Simulation summary

tantalum nitride (TaN) in I41md
functional: AM05
conventional cell volume (8 atoms): 84.96 Å³

lanthanum palladium aluminum silicide (La2PdAl6Si4) in R-3m
functional: r2SCAN
conventional cell volume (hexagonal axes, Z = 3): 807.7 Å³

gold gallium selenide (AuGaSe2) in I-42m
functional: PBEsol
cell volume: 412.8 Å³
number of atoms in the cell: 16
volume per atom: 25.80 Å³

magnesium indium telluride (Mg2In2Te5) in P-3m1
functional: r2SCAN
unit-cell volume (Z = 1): 298.9 Å³